trigonal Li<sub>3</sub>Ca<sub>3</sub>As<sub>2</sub>N (P31m) / r2SCAN meta-GGA / formation enthalpy: -1.0 eV atom⁻¹
tetragonal lead titanium oxide, biaxial ε<sub>∥</sub> = -3%, (001) plane / GW (G0W0@LDA) / calculated E<sub>g</sub>^dir: 4.251 eV
HgPSe3 (C2/c), sheet, 2 layers / PBE+D3(BJ) / energy of cleavage: 0.4 J/m²
trigonal Ba<sub>2</sub>ThS<sub>3</sub> (P-3m1) / DFT (PBEsol) / crystallographic density D<sub>x</sub>: 6.04 g/cm3 / electronic DOS g(E<sub>F</sub>): 0.36 per eV per atom